| formula | symmetry | case | theory | remark | result | experiment |
|---|---|---|---|---|---|---|
| Zr7Ir2Te2 | Imm2 | - | r2SCAN meta-GGA | - | formation enthalpy -0.79 eV per atom | - |
| GaGeBr | Cmcm | - | r²SCAN+rVV10 | - | barycentre of the filled part of the Ge 4p band referenced to the valence band edge E_v -3.41 eV; Br 4p electron count per atom (filled states) 5.2; barycentre of the filled part of the Br 4p band referenced to the valence band edge E_v -4.26 eV | - |
| hexagonal yttria | P-3m1 | - | r2SCAN meta-GGA | - | static ε_r 18.8 | Y2O3 (Ia-3): static permittivity 15 (approximate value) |
| Ba6AgIn5 | Cmmm | - | r2SCAN meta-GGA | - | mean Bader charge on barium atoms 1.12 e; mean Bader charge on silver atoms -1.07 e; mean Bader charge on indium atoms -1.13 e | - |
| Cs3Sb2Br6Cl3 | P-3m1 | - | r²SCAN+rVV10 | - | Cs 5p electron count per atom (filled states) 6.0; barycentre of the filled part of the Cs 5p band referenced to the valence band edge E_v -7.73 eV; Sb 5s electron count per atom (filled states) 1.9; barycentre of the filled part of the Sb 5s band referenced to the valence band edge E_v -7.85 eV; Sb 5p electron count per atom (filled states) 2.1; Br 4p electron count per atom (filled states) 5.4 | - |
| CaIn2Te4 | I422 | - | HSE06 hybrid DFT | - | ρ_calc 5.403 g/cm³; average nearest-neighbor distance ⟨d_NN⟩ 2.904 Å; lattice parameter a 8.233 Å; unit-cell edge length c 7.075 Å; average distance from the Ca site to its 8 nearest neighbors 3.483 Å | - |
| Ti5Co6Ni | Immm | - | r2SCAN meta-GGA | - | Ni magnetic moment 0.76 μB | - |
| NaPr2(SO4)2F3 | C2/c | - | r2SCAN meta-GGA | - | highest LO frequency of the IR-active modes 1240 cm⁻¹ | - |
| ordered Ba0.2Ca0.8Ag | P4/mmm | - | r2SCAN meta-GGA | - | interband ε_2 at 3 eV 5.4; interband ε_2 at 5 eV 3.1 | - |
| Li(110)/ThSe(100) interface, coincidence cell 2 | - | - | r²SCAN+rVV10 | - | W_sep 0.857 J/m^2; shortest interatomic distance across the interface 2.58 Å; Φ(film) − Φ(substrate) 0.538 eV | - |
| KLiSn4Cl10 | I422 | at 4.5 GPa | r2SCAN meta-GGA | - | directionally averaged hole effective mass (harmonic mean) 0.977 m₀ | - |
| C8H20Cu3N2O14P4 | P-1 | - | r²SCAN+rVV10 | - | shear modulus G 16.8 GPa; Young's modulus E 43.5 GPa; Poisson ratio (ν) 0.30; ρ_calc 2.41 g/cm³; bulk modulus under hydrostatic loading 31.2 GPa; universal anisotropy index (5G_V/G_R + K_V/K_R − 6) 2.8 | - |
| Mo3Si(111)/InN(10-10) stack | - | - | r²SCAN+rVV10 with HSE06 band edges | this method failed a lab check: a barrier's change between two metals on one substrate | n-type barrier height -0.915 eV; p-type barrier height 1.60 eV | - |
| CaHf2N3 | Immm | - | r2SCAN meta-GGA | - | formation enthalpy -1.66 eV per atom | - |
| In7GaP8 | F-43m | - | r²SCAN+rVV10 | - | bulk modulus 72 GPa | - |
| Ba2Mg5Zn12 | R-3m | - | r2SCAN meta-GGA | - | R at λ = 450 nm 69 %; R at λ = 550 nm 71 %; R at λ = 633 nm 72 %; R at λ = 650 nm 72 % | - |